Task: estimate the HSE06 result for CsKLi2ZrSe4 [P2].
Answer: volume of the unit cell 282.9 Å³ and number of formula units Z 1

Q: What does r2SCAN give for delafossite AgInO2?
A: The volume of the unit cell (hexagonal axes) is 177.7 Å³ and the number of atoms in the cell is 12.

Task: estimate the HSE06 result for Sc3GaN4 [P-43m, cubic].
Answer: volume of the unit cell (8 atoms) 109.6 Å³

Q: What does PBE+U give for GdRuGe [Pnma]?
A: The volume of the unit cell is 232.1 Å³ and the number of atoms in the cell is 12.

Q: What does vdW-DF-cx give for NbMoSe3Te [P3m1]?
A: The volume of the unit cell (Z = 1) is 133.3 Å³.

Task: estimate the PET-OMat-S (machine-learned potential) result for In3NP2 [Imm2].
Answer: volume of the unit cell (Z = 2) 269.9 Å³ and volume per atom 22.49 Å³

Q: What does BLYP give for HfSnO4 [P-42_1m, tetragonal]?
A: The volume of the unit cell (Z = 2) is 160.1 Å³ and the volume per atom is 13.34 Å³.

Task: estimate the r2SCAN+D3(BJ)-ATM result for ZrO2 [Pnma, orthorhombic].
Answer: volume of the unit cell (Z = 4) 140.9 Å³ and volume per atom 11.74 Å³

Task: estimate the PET-OMAD-S (machine-learned potential) result for LaPt2Ga2 [P4/nmm].
Answer: volume of the unit cell (10 atoms) 189.9 Å³

Task: estimate the PET-OMat-S+D3(BJ) (machine-learned potential) result for C10F8 [P2_1/c, monoclinic].
Answer: volume of the unit cell 470.8 Å³ and number of atoms in the cell 36

Task: estimate the PBE+D3(BJ) result for ZrSnSSe3 [P3m1, trigonal].
Answer: volume of the unit cell 146.6 Å³ and number of atoms in the cell 6

Q: What does r2SCAN give for Pd6InTe2 [P-62m]?
A: The volume of the unit cell (9 atoms) is 161.9 Å³.

Q: What does PET-OMat-S (machine-learned potential) give for Sc2InAl2N5 [R-3m, rhombohedral]?
A: The volume of the unit cell (hexagonal axes) is 317.9 Å³ and the number of formula units Z is 3.

Q: What does r2SCAN give for Cr2Mo2N3 [P6_3/mmc, hexagonal]?
A: The volume of the unit cell is 143.2 Å³ and the number of atoms in the cell is 14.

Task: estimate the MACE-MPA-0 (machine-learned potential) result for Y4ZnC2Bi [P-6m2, hexagonal].
Answer: volume of the unit cell 178.3 Å³, number of formula units Z 1 and volume per atom 22.28 Å³

Q: What does MACE-MPA-0 (machine-learned potential) give for CaYCo2Ga [Imm2, orthorhombic]?
A: The volume of the unit cell is 187.3 Å³ and the number of atoms in the cell is 10.

Task: estimate the PBEsol result for AlB2-type PuB2 (remark: not the ground state).
Answer: volume of the unit cell 33.06 Å³, number of formula units Z 1 and volume per atom 11.02 Å³

Q: What does r2SCAN give for CaBiO3 [P3, trigonal]?
A: The volume of the unit cell is 287.6 Å³ and the number of formula units Z is 4.

Task: estimate the rev-vdW-DF2 result for As2Se3 [Pnma, orthorhombic].
Answer: volume of the unit cell 486.2 Å³ and number of formula units Z 4

Task: estimate the PET-MAD-S 1.6+D3(BJ) (machine-learned potential) result for C6H3F3 [C2/c].
Answer: volume of the unit cell 517.7 Å³, number of atoms in the cell 48 and volume per atom 10.79 Å³

Task: estimate the PBEsol result for CuAu-ordered InGaSb2.
Answer: volume of the unit cell (4 atoms) 126.0 Å³

Task: estimate the r2SCAN result for tau-Ti3Co20B6.
Answer: volume of the unit cell 1146 Å³, number of formula units Z 4 and volume per atom 9.880 Å³

Task: estimate the r2SCAN+rVV10 result for Ag8Hg16AuIn7Se32 [P1].
Answer: volume of the unit cell 1784 Å³ and number of atoms in the cell 64

Task: estimate the PBE result for Fe3GaAs [P-6m2].
Answer: volume of the unit cell (Z = 1) 69.05 Å³